Computed values

With DFT (r2SCAN), we obtain for hexagonal Al2IrTa3 (P6/mmm, no. 191) a cell volume per atom of 16.4 A^3/atom.